Formula; Space group; Case; expt.; Method; Remark; Result
ZnAl2Se4; P-42m; -; ZnAl2Se4 (defect chalcopyrite, I-4): bulk modulus = 43.7 GPa (second-order Birch-Murnaghan fit, high-pressure X-ray diffraction); r2SCAN meta-GGA; -; "hydrostatic pressure coefficient of the energy gap 109 meV/GPa; calculated volumetric deformation potential of the energy gap -5.49 eV; calculated change in the smallest direct energy gap per unit volumetric strain -5.57 eV; bulk modulus 50.2 GPa"
Na3BN2; P21/c; -; -; r2SCAN meta-GGA; -; ΔEf -0.65 eV atom⁻¹
MgAl2VO6; P1; at 600 K; -; r2SCAN+U; -; "median MFP of heat-carrying phonons 17 nm; median group velocity of heat-carrying phonons 5.2 km/s; median lifetime of heat-carrying phonons 2.6 ps"
orthorhombic LiLaZr2N4; Cmcm; -; -; r2SCAN+SOC; -; r2SCAN band gap with spin-orbit coupling 0.40 eV
CaLa2CrO6; P-1; -; -; HSE06 hybrid DFT; -; calculated direct band gap 2.59 eV
Gd5Sn3; P63/mcm; -; -; r2SCAN meta-GGA; metallic, and in good metals electrons carry most of the heat; "bulk modulus divided by modulus of rigidity 1.58; longitudinal elastic wave velocity (vl) 3.72 km/s; vt 2.18 km/s; Debye velocity 2.41 km/s; Debye temperature 232 K; κL,min 0.47 W/m·K"
Ge33.33O66.67 glass (at.%); -; C at the Ge position; -; HSE06 hybrid DFT; "this method failed its lab check; a learned potential made the glass; the carrier often lies away from the defect"; "σ of ε(-1/-2) − E_VBM over sites 0.49 eV; σ of ε(0/-2) − E_VBM over sites 0.44 eV"
cubic CrZn6; Fm-3m; -; -; r2SCAN meta-GGA; -; "ε2 at 3 eV excluding the intraband (Drude) term 17; ε2 at 5 eV excluding the intraband (Drude) term 7.2"
URuB4; Cmmm; -; -; r2SCAN meta-GGA; -; maximum distance from U to its first-shell neighbors 3.120 Å
monoclinic LaP7; P2_1/c; -; -; r2SCAN+SOC; The undoped crystal's own electrons and holes change the coefficient by 10 μV/K or more up to 10¹⁹ per cm³ at 900 K, and the second set's often at heavier doping and lower temperature too. Those values hang on the gap, and on giving electrons and holes the same relaxation time. r2SCAN usually makes a gap too narrow. HSE06 gives these bands a gap of 1.43 eV; "intrinsic electron or hole concentration at 600 K 1.2e+16 cm^-3; intrinsic electron or hole concentration at 900 K 6.6e+17 cm^-3"
cubic Fe7InC2; Fm-3m; -; -; PBEsol+DMFT; -; "largest persistent d-electron local moment in the paramagnet 2.874 μB; largest instantaneous d-shell moment m_inst 3.009 μB"
tetragonal La2Ni3GaSi4; P-4m2; -; -; r2SCAN meta-GGA; -; "Drude plasma frequency 4.37 eV; r.m.s. Fermi speed 5.74 ×10⁵ m/s; figure of merit ρ0λ 15.3 ×10⁻¹⁶ Ω m²; ωp,min 2.31 eV; plasma frequency along the direction where it is highest 5.10 eV; ρλ product along the best axis 11.5 ×10⁻¹⁶ Ω m²"
wurtzite AlN; P6_3mc; Ga at the Al position adjacent to a H interstitial defect; -; PBE0; -; charge-state transition level (+/−) referenced to the VBM 3.59 eV
AgMoO2(PO4); P21/c; self-trapped hole; -; r2SCAN meta-GGA; -; "energy gain upon self-trapping 0.62 eV; trap level above the valence band edge 1.38 eV; structural distortion energy ΔE_dist 0.76 eV; barrier height for site-to-site hopping 0.28 eV"
Mn3RuSn8; P422; -; -; PBEsol+DMFT; -; "largest persistent d-electron local moment in the paramagnet 3.237 μB; largest instantaneous d-shell moment m_inst 3.444 μB"
triclinic C16H10CdN6S2; P-1; -; -; r2SCAN+rVV10; -; "mean net atomic charge of Cd from Bader analysis 1.28 e; mean net atomic charge of C from Bader analysis 0.19 e; mean net atomic charge of N from Bader analysis -0.94 e; mean net atomic charge of H from Bader analysis 0.10 e; mean net atomic charge of S from Bader analysis 0.14 e"